First-principles data

1. Ti₂InN [#12]: SevenNet-0 (machine-learned potential) conventional cell volume (8 atoms) 116.6 Å³